First-principles data

copper(II) sulphide in P63mc by r2SCAN meta-GGA → states at the Fermi level 0.77 per eV per atom